{"compound": "Rh6BaAs4", "space_group": "P-6m2, hexagonal", "method": "DFT-r2SCAN", "bulk resistivity times mean free path along the axis where the product is largest [×10⁻¹⁶ Ω m²]": 19.3}
{"compound": "Pt2NiAl", "space_group": "Cmmm", "method": "DFT-r2SCAN", "bulk resistivity times mean free path along the axis where the product is largest [×10⁻¹⁶ Ω m²]": 11.6, "spin polarisation of the current [%]": 16}
{"compound": "IrNb3N", "space_group": "Cmcm, orthorhombic", "method": "DFT-r2SCAN", "bulk resistivity times mean free path along the axis where the product is largest [×10⁻¹⁶ Ω m²]": 15.9}
{"compound": "Ga4Mg3", "space_group": "Immm, orthorhombic", "method": "DFT-r2SCAN", "bulk resistivity times mean free path along the axis where the product is largest [×10⁻¹⁶ Ω m²]": 12.6}
{"compound": "Fe2NbB2", "space_group": "I4/mmm, tetragonal", "method": "DFT-r2SCAN", "bulk resistivity times mean free path along the axis where the product is largest [×10⁻¹⁶ Ω m²]": 21.7}
{"compound": "Ca3Pd2Ge4", "space_group": "C2/m", "method": "DFT-r2SCAN", "bulk resistivity times mean free path along the axis where the product is largest [×10⁻¹⁶ Ω m²]": 35.5}
{"compound": "Sn4Ag4Ca3", "space_group": "Immm, orthorhombic", "method": "DFT-r2SCAN", "bulk resistivity times mean free path along the axis where the product is largest [×10⁻¹⁶ Ω m²]": 104}
{"compound": "IrLa2Si3", "space_group": "Fmmm, orthorhombic", "method": "DFT-r2SCAN", "bulk resistivity times mean free path along the axis where the product is largest [×10⁻¹⁶ Ω m²]": 54.8}